monoclinic zirconium oxide, H-C pair (H_i–C_O); r2SCAN; metastable transition level above valence band (+4/+3) 1.11 eV; metastable transition level above valence band (+3/+2) 1.89 eV; metastable transition level above valence band (+2/+1) 1.85 eV; metastable transition level above valence band (+1/0) 2.38 eV; metastable transition level above valence band (0/-1) 1.95 eV